Simulation summary

We ran r2SCAN+rVV10 on orthorhombic Y3AlC3(210) surface in Pmma (Y3AlC3-terminated, with Y3AlC3 beneath) and found that its Y surface-atom displacement along the outward normal, referenced to the slab center is -0.06 Å and its Al surface-atom displacement along the outward normal, referenced to the slab center is -0.10 Å.
When a nearest-neighbor V(O)–N(O) pair in magnesium oxide is calculated with r2SCAN meta-GGA, the binding energy Eb for N(O)⁰ + V(O)²⁺ ⇌ (N(O)–V(O))²⁺ (> 0 is attractive) is 0.29 eV, the binding energy Eb for N(O)⁻ + V(O)²⁺ ⇌ (N(O)–V(O))⁺ (> 0 is attractive) is 1.25 eV, the binding energy Eb for N(O)⁻ + V(O)⁺ ⇌ (N(O)–V(O))⁰ (> 0 is attractive) is 0.63 eV and the binding energy Eb for N(O)⁻ + V(O)⁰ ⇌ (N(O)–V(O))⁻ (> 0 is attractive) is 0.06 eV.